First-principles data

## SnSe₂ (space group Ibam, #72)
HSE06 results
theoretical band gap: 2.1 eV
lab value: SnSe2 (P-3m1): band gap = 1.05 eV (approximate value)

## K₂LaReO₆ (space group Fm3̄m, #225)
HSE06 results
theoretical band gap: 2.9 eV

## Y₄C₅ (space group Pbam, #55)
r2SCAN results
theoretical band gap: 0.0 eV

## VAgZn₂ (space group P4/mmm, #123)
HSE06 results
theoretical band gap: 0.0 eV

## Ba6PtS5 (space group C2/m), (010) surface, 13.4 Å film
PBEsol results
theoretical band gap: 1.8 eV

## BaSn₃S₄ (space group R3, #146)
G0W0 with spin-orbit coupling results
theoretical band gap: 2.4 eV

## LiAgAl₂Se₃Te (space group P1, #1)
HSE06 results
theoretical band gap: 2.9 eV

## C₁₈H₁₄N₂O (space group C2/c, #15)
HSE06 results
theoretical band gap: 2.6 eV

## C9H7NOS2 (space group P21/c)
r2SCAN+rVV10 results
theoretical band gap: 2.9 eV

## MgZn₂Te₃ (space group Cc, #9)
DD-RSH-CAM with spin-orbit coupling results
theoretical band gap: 2.8 eV

## CuAuAl2Te4 (space group I-4), at 2 GPa
evGW0@r2SCAN results
theoretical band gap: 1.9 eV

## Fr₂AgScCl₆ (space group Fm3̄m, #225)
HSE06 results
theoretical band gap: 4.9 eV

## LiSr2RuO6 (space group P21/c)
HSE06 results
theoretical band gap: 0.8 eV

## Se (space group C2/m, #12), at p = 8 GPa
HSE06+D3(BJ) results
theoretical band gap: 0.0 eV
lab value: Se (P3121) at ambient pressure: band gap = 1.8 eV (0 K)

## SrSn₂Te₃ (space group P3̄m1, #164)
HSE06 results
theoretical band gap: 1.0 eV

## Lu₂Te₄O₁₁ (space group C2/c, #15)
HSE06 results
theoretical band gap: 4.6 eV